{"compound": "c-BN(110) on an Ag(110) substrate", "method": "r2SCAN+rVV10", "remark": "an idealized interface; this method failed its lab check", "inverse interfacial capacitance density at fixed ionic positions [m²/F]": -1.0, "excess equivalent oxide thickness Δteq at fixed ionic positions [Å]": -0.3}